lanthanum rhodium gallium germanide (La2Rh4GaGe3) (space group P-4m2) was studied in r²SCAN, where its electrons per atom (filled shells, Ga 4s) equals 1.1, its band centre from the Fermi level (filled shells, Ga 4s) equals -6.69 eV, its electrons per atom (filled shells, Ga 4p) equals 1.9, its band centre from the Fermi level (filled shells, Ga 4p) equals -3.24 eV, its electrons per atom (filled shells, Ge 4s) equals 1.3 and its band centre from the Fermi level (filled shells, Ge 4s) equals -9.20 eV.
Within r²SCAN+rVV10, C17H18O3 (space group Cc) is found to have an energy above hull of 192 meV/atom, a cohesive energy of 4.94 eV/atom and a density of 1.37 g/cm³.
Pm-3m ScAl3(111) on P213 PdGa(100), fit 2 was studied in r²SCAN+rVV10, where its work of separation equals 2.40 J/m², its shortest distance across equals 2.44 Å and its contact potential equals -0.170 eV.
silver gold indium antimonide (AgAu7In2Sb2) (space group C2/m) was studied in r²SCAN, where its absorption of a small sphere in water (400 to 700 nm) equals 17 μm²/μm³ and its absorption of a small sphere in water (700 to 1350 nm) equals 2.0 μm²/μm³.